Ti$_2$ZnH$_2$ (titanium zinc hydride) (space group I4/mmm, no. 139)
functional: rev-vdW-DF2
volume of the unit cell: 103.8 Å³
number of formula units Z: 2

In5As3Sb2 (space group Imm2)
functional: PBE
unit-cell volume: 643.9 Å³
number of formula units Z: 2